Computed values

Q: What does r2SCAN give for SrRu3O9 (P21/m)?
A: The net magnetic moment is 0.00 μB/formula unit.

Q: What does r2SCAN give for Zr2Ti3Os (No. 166)?
A: The total spin moment is 0.00 μB per formula unit.

Task: estimate the r2SCAN+U result for Li3Cr2TiO6 (C2/m).
Answer: magnetic moment 0.00 μB/formula unit

Q: What does r2SCAN give for Li2BaMg2Ge2 (No. 166)?
A: The total magnetic moment per formula unit is 0.00 μB.

Task: estimate the PBEsol result for CuMnP (No. 189) (remark: other calculations of this phase find no net moment).
Answer: total spin moment 1.49 μB/formula unit

Q: What does r2SCAN+U+rVV10 give for Fe3TeI5 (No. 8) (remark: the magnetic order is undecided)?
A: The total spin moment per formula unit is 1.00 μB.

Task: estimate the r2SCAN result for LaAcAl2O6 (No. 139).
Answer: total spin moment 0.00 μB/formula unit

Q: What does HSE06 give for LiOsWO6 (R3)?
A: The total magnetic moment is 0.00 μB per formula unit.

Q: What does r2SCAN give for AlB4C6N2 (Amm2)?
A: The net magnetic moment is 0.00 μB/formula unit.

Task: estimate the r2SCAN result for TiWNi2Ir4 (Amm2).
Answer: total spin moment 1.23 μB/formula unit

Q: What does r2SCAN+U give for Mg4Mn5(AsO4)6 (No. 7) (remark: the magnetic order is undecided)?
A: The net moment per formula unit is 5.00 μB.

Q: What does r2SCAN give for Be2AlF7 (No. 5)?
A: The magnetic moment per formula unit is 0.00 μB.